First-principles data

Ga1 Sm1 Te2 (P2_1/m) by r²SCAN+rVV10 (remark: 4f moments left out) -> net moment 0.00 μB per formula unit
Al1 Rb1 S4 U1 (P-1) by r²SCAN+rVV10 -> total magnetic moment per formula unit 2.00 μB